compound	method	remark	ε<sub>s</sub>
amorphous Si–Al–B–O (20.5 at.% Si, 11.5 at.% Al, 3.9 at.% B and 64.1 at.% O)	DFT-r2SCAN	a learned potential made the glass	4.607
amorphous Si–B–Al–O (19.8 at.% Si, 13.3 at.% B, 2.9 at.% Al and 64 at.% O)	DFT-r2SCAN	a learned potential made the glass	3.994
amorphous Si–B–Al–Zr–O–N (24.5 at.% Si, 9.5 at.% B, 5.4 at.% Al, 2.1 at.% Zr, 24.6 at.% O and 33.9 at.% N)	DFT-r2SCAN	a learned potential made the glass	7.277
amorphous Hf–Sr–Si–Zr–O (21.4 at.% Hf, 8.7 at.% Sr, 3.6 at.% Si, 2.5 at.% Zr and 63.8 at.% O)	DFT-r2SCAN	a learned potential made the glass	15.018